First-principles data

r2SCAN gives C16 Zr2Ni [I4/mcm] a density ρ of 7.29 g/cm³, an energy above the lowest-energy combination of other phases of -1 meV/atom, a cohesive energy Ec of 5.63 eV per atom and an electronic density of states at the Fermi level N(EF) of 0.95 per eV per atom. Experimentally, Zr2Ni (I4/mcm) has a density of 7.234 g/cm³ (single crystal, 293 K). r2SCAN gives ScPdSn [P-62m] a ⟨ε2^inter⟩ (800–2500 nm) of 24. r2SCAN predicts that ScSn [Cmcm] (wavelength: 633, thickness: 10) has a yellowness (b*) of -4, a chroma √(a*² + b*²) of 6, an integrated solar absorptance A_sol of an optically flat surface of 51 %, a T_vis (daylight, 10 nm thick film) of 33 %, a photon-energy span of the hyperbolic band of 0.00 eV and a 633 nm reflectivity contrast between light polarizations of 7 points. r2SCAN predicts that BaBiAsO₆ [P312] (T = 300 K) has a third-order force as a percentage of the second-order force for classical thermal displacements of 14, a percent 4-phonon contribution to τ⁻¹ of heat-carrying phonons of 7 and an off-diagonal contribution to lattice thermal conductivity in percent of 3.